Computed values

InSbTe2 in P21/m, #11 by r2SCAN+rVV10 -> reflectance at a wavelength of 450 nm 65 %, reflectance at a wavelength of 550 nm 65 %, reflectance at a wavelength of 633 nm 69 %, reflectance at a wavelength of 650 nm 70 %
AuPdNi2Sc4 in R-3m, #166 by DFT-r2SCAN -> reflectance at a wavelength of 450 nm 33 %, reflectance at a wavelength of 550 nm 39 %, reflectance at a wavelength of 633 nm 43 %, reflectance at a wavelength of 650 nm 44 %
PtPd4Ba in Cmmm, #65 by DFT-r2SCAN -> reflectance at a wavelength of 450 nm 56 %, reflectance at a wavelength of 550 nm 56 %, reflectance at a wavelength of 633 nm 60 %, reflectance at a wavelength of 650 nm 60 %
CuY2Si3 in Fmmm, #69 by DFT-r2SCAN -> reflectance at a wavelength of 450 nm 43 %, reflectance at a wavelength of 550 nm 55 %, reflectance at a wavelength of 633 nm 56 %, reflectance at a wavelength of 650 nm 55 %